First-principles data

1. ScSnMoO₆ (P4₂nm, #102), temperature: 300 K: r²SCAN+U frequency at 50% cumulative lattice thermal conductivity 81 cm^-1, frequency at 90% cumulative lattice thermal conductivity 206 cm^-1
2. RuAsP (P2/m, #10), temperature: 600 K: DFT-r2SCAN frequency at 50% cumulative lattice thermal conductivity 106 cm^-1, frequency at 90% cumulative lattice thermal conductivity 234 cm^-1